Computed values

r²SCAN+rVV10 predicts that CsReH2Br8 (C2/m) has a states at Fermi level with spin-orbit coupling of 0.21 per eV per atom.

r²SCAN predicts that YbCmO4 (R-3m) has a states at Fermi level with spin-orbit coupling of 0.66 per eV per atom.

r²SCAN predicts that the strontium palladium platinum arsenide Sr2Pd3PtAs4 (P-4m2) has a states at Fermi level with spin-orbit coupling of 0.48 per eV per atom.

r²SCAN gives Zr2AuIn (Pmmm) a states at Fermi level with spin-orbit coupling of 0.53 per eV per atom.

r²SCAN predicts that LuPt2Si2 (I4/mmm) has a states at Fermi level with spin-orbit coupling of 0.49 per eV per atom and a cohesive energy with spin-orbit coupling of 5.75 eV/atom.

r²SCAN+rVV10 gives Ba5PuS6 (C2/m) a states at Fermi level with spin-orbit coupling of 0.46 per eV per atom.

r²SCAN gives intermetallic Mg6PtSn2 (Immm) a states at Fermi level with spin-orbit coupling of 0.40 per eV per atom.

r²SCAN predicts that Mg2Ni3Sn (R-3m) has a states at Fermi level with spin-orbit coupling of 0.44 per eV per atom.

r²SCAN gives Sr2Ni4GeSb3 (P-4m2) a states at Fermi level with spin-orbit coupling of 0.55 per eV per atom.

r²SCAN gives intermetallic NiCu3Au2 (Cmmm) a states at Fermi level with spin-orbit coupling of 0.33 per eV per atom.

r²SCAN gives the hafnium nickel silicide HfNi2Si2 (I4/mmm) a states at Fermi level with spin-orbit coupling of 0.47 per eV per atom and a cohesive energy with spin-orbit coupling of 5.66 eV/atom.

r²SCAN predicts that the platinum tin antimonide Pt6SnSb (P4/mmm) has a states at Fermi level with spin-orbit coupling of 0.39 per eV per atom.

r²SCAN gives YRuSb (Pnma) a states at Fermi level with spin-orbit coupling of 0.37 per eV per atom.

r²SCAN+rVV10 predicts that Ba3SrIr (Cc) has a states at Fermi level with spin-orbit coupling of 0.75 per eV per atom.

r²SCAN predicts that intermetallic Pd9PtAl2 (P4/mmm) has a states at Fermi level with spin-orbit coupling of 0.82 per eV per atom.

r²SCAN predicts that the rubidium potassium gold oxide Rb2K4AuO (P1) has a states at Fermi level with spin-orbit coupling of 0.41 per eV per atom.

r²SCAN predicts that intermetallic Zr2IrGa (P2_1/m) has a states at Fermi level with spin-orbit coupling of 0.53 per eV per atom.

r²SCAN+rVV10 predicts that intermetallic Nb3InBi5 (P6/mmm) has a states at Fermi level with spin-orbit coupling of 0.57 per eV per atom.

r²SCAN predicts that the barium bismuth oxide Ba3BiO6 (P2_1/c) has a states at Fermi level with spin-orbit coupling of 0.40 per eV per atom.

r²SCAN gives intermetallic Au4Ga2Sn5 (C2/m) a states at Fermi level with spin-orbit coupling of 0.40 per eV per atom.

r²SCAN gives intermetallic Ta3W4 (I4/mmm) a states at Fermi level with spin-orbit coupling of 0.57 per eV per atom and a cohesive energy with spin-orbit coupling of 7.66 eV/atom.

r²SCAN+rVV10 predicts that the cesium cerium neptunium sulfide Cs3CeNp3S8 (R-3m) has a states at Fermi level with spin-orbit coupling of 0.59 per eV per atom.

r²SCAN gives intermetallic BaMg3Pb2 (C2/m) a states at Fermi level with spin-orbit coupling of 0.36 per eV per atom.

r²SCAN predicts that La8RuIr2Pt (P2/m) has a states at Fermi level with spin-orbit coupling of 0.82 per eV per atom and a cohesive energy with spin-orbit coupling of 5.18 eV/atom.